Computed values

With r2SCAN+rVV10, we obtain for tetragonal YSi2(001)/orthorhombic V3B4(001) a work of separation of 4.02 J/m^2, a shortest interatomic distance across the interface of 2.10 Å and a contact potential across the interface of 0.49 eV.

Calculations on Li(110) deposited on anti-rutile-type Ti2N(111) with r2SCAN+rVV10 yield a work of separation of 1.66 J/m^2, an adhesion work (no more than twice the surface energy of the metal) of 1.10 J/m^2, a wetting angle θ of 0 degrees and an interfacial distance of 2.09 Å.

With r2SCAN+rVV10, we obtain for V(110) deposited on β-YF3-type YF3(010) (remark: this method failed a lab check: a work of adhesion's change between two substrates) a work of separation of 0.700 J/m^2, an adhesion work (no more than twice the surface energy of the metal) of 0.698 J/m^2 and a wetting angle θ of 140 degrees.

With r2SCAN+rVV10, we obtain for cubic C(100)/monoclinic Nb2O5(111) a work of separation of 1.36 J/m^2, a shortest interatomic distance across the interface of 1.38 Å and an interfacial dipole energy of 0.68 eV.